Simulation summary

Ti4GaSn intermetallic (No. 187); r2SCAN; magnitude of the Ti spin magnetic moment with spin-orbit coupling: 0.37 μ_B; total spin magnetization with SOC: 0.82 μB per formula unit
potassium plutonium oxide K4PuO5 (No. 2); r2SCAN+U; magnitude of the Pu spin magnetic moment with spin-orbit coupling: 1.90 μ_B; total spin magnetization with SOC: 1.88 μB per formula unit
LiTl2VCl5 (Cmc21); r2SCAN+U+rVV10; magnitude of the V spin magnetic moment with spin-orbit coupling: 2.50 μ_B; total spin magnetization with SOC: 3.00 μB per formula unit
iron thorium sulfide FeTh8S17 (No. 12); r2SCAN; magnitude of the Fe spin magnetic moment with spin-orbit coupling: 3.40 μ_B
CoRh3Pt intermetallic (No. 63); r2SCAN; magnitude of the Co spin magnetic moment with spin-orbit coupling: 2.23 μ_B
Cu4Te5O12Cl4 (P4/n); r2SCAN; magnitude of the Cu spin magnetic moment with spin-orbit coupling: 0.64 μ_B
Nb2VSn intermetallic (No. 40); r2SCAN; magnitude of the V spin magnetic moment with spin-orbit coupling: 1.33 μ_B
radium copper chloride Ra2CuCl6 (No. 14); r2SCAN+rVV10; magnitude of the Cu spin magnetic moment with spin-orbit coupling: 0.58 μ_B; total spin magnetization with SOC: 1.00 μB per formula unit
plutonium silicide PuSi2 (No. 141); r2SCAN; magnitude of the Pu spin magnetic moment with spin-orbit coupling: 4.73 μ_B
NiPt12Ga3 intermetallic (No. 123); r2SCAN; magnitude of the Ni spin magnetic moment with spin-orbit coupling: 1.11 μ_B
NaTlOsF6 (P312); r2SCAN; magnitude of the Os spin magnetic moment with spin-orbit coupling: 0.94 μ_B; total spin magnetization with SOC: 1.88 μB per formula unit
NbFe4Sn intermetallic (No. 216); r2SCAN; magnitude of the Nb spin magnetic moment with spin-orbit coupling: 1.00 μ_B; magnitude of the Fe spin magnetic moment with spin-orbit coupling: 2.66 μ_B; total spin magnetization with SOC: 8.91 μB per formula unit
Ta6MnAl intermetallic (No. 200); r2SCAN; magnitude of the Ta spin magnetic moment with spin-orbit coupling: 0.19 μ_B; magnitude of the Mn spin magnetic moment with spin-orbit coupling: 2.99 μ_B; total spin magnetization with SOC: 0.63 μB per formula unit
Eu6O12Te (No. 148); r2SCAN; magnitude of the Eu spin magnetic moment with spin-orbit coupling: 5.91 μ_B; total spin magnetization with SOC: 35.86 μB per formula unit
Ba6I3Sb2Tl (No. 12); r2SCAN+rVV10; magnitude of the Tl spin magnetic moment with spin-orbit coupling: 0.40 μ_B
CdNpO4 (Cmmm); r2SCAN; magnitude of the Np spin magnetic moment with spin-orbit coupling: 0.86 μ_B
CsNpO6Sb (No. 74); r2SCAN+U; magnitude of the Np spin magnetic moment with spin-orbit coupling: 0.97 μ_B
lithium calcium plutonium oxide LiCaPuO5 (No. 15); r2SCAN+U; magnitude of the Pu spin magnetic moment with spin-orbit coupling: 1.02 μ_B
AmCm3(PO4)4 (No. 8); r2SCAN; magnitude of the Am spin magnetic moment with spin-orbit coupling: 5.31 μ_B; Cm spin moment magnitude (with SOC): 6.30 μ_B
yttrium americium titanium oxide YAm3Ti4O12 (No. 1); r2SCAN+U; magnitude of the Am spin magnetic moment with spin-orbit coupling: 5.67 μ_B; total spin magnetization with SOC: 6.12 μB per formula unit
MoMnPt2 intermetallic (No. 123); r2SCAN; magnitude of the Mo spin magnetic moment with spin-orbit coupling: 0.90 μ_B; magnitude of the Mn spin magnetic moment with spin-orbit coupling: 4.00 μ_B
MnO21Pb8Si6 (No. 167); r2SCAN+U; magnitude of the Mn spin magnetic moment with spin-orbit coupling: 4.31 μ_B; total spin magnetization with SOC: 5.00 μB per formula unit
BiBr2GdO2 (No. 99); r2SCAN+rVV10; magnitude of the Gd spin magnetic moment with spin-orbit coupling: 6.83 μ_B
RbNp(AsO4)2 (R-3); r2SCAN+U; magnitude of the Np spin magnetic moment with spin-orbit coupling: 1.75 μ_B; total spin magnetization with SOC: 1.90 μB per formula unit